First-principles data

Within DFT (r2SCAN), the (10-1) face of Mo₂DyCsO₈ in P2/c (a half-occupied layer of O termination above O) (remark: 4f levels left out) is found to have a filled surface-state level above E_v of 0.18 eV and an average surface stress (f_xx + f_yy)/2 (positive in tension) of 0.4 N/m.